DFT results

cubic CeAl (space group Pm$\bar{3}$m, #221); r2SCAN; magnetic moment 0.00 μB per formula unit
monoclinic Li$_{4}$SiO$_{4}$ (space group C2, #5); r2SCAN; magnetic moment 0.00 μB per formula unit
tetragonal Mg$_{2}$ReIr$_{4}$B$_{2}$As (space group P4/mbm, #127); r2SCAN; magnetic moment 0.00 μB per formula unit
rhombohedral Rh$_{5}$Ge$_{3}$ (space group R$\bar{3}$m, #166); r2SCAN; magnetic moment 0.00 μB per formula unit
norsethite BaMg(CO$_{3}$)$_{2}$ (space group R$\bar{3}$c, #167); r2SCAN; magnetic moment 0.00 μB per formula unit
tetragonal Cu$_{2}$IBr (space group I$\bar{4}$2d, #122); r2SCAN+rVV10; magnetic moment 0.00 μB per formula unit
trigonal BaFeAsO$_{6}$ (space group P312, #149); r2SCAN+rVV10 (remark: not the ground state); magnetic moment 3.00 μB per formula unit
tetragonal Ti$_{4}$NiBi$_{2}$ (space group I4/mcm, #140); r2SCAN; magnetic moment 0.00 μB per formula unit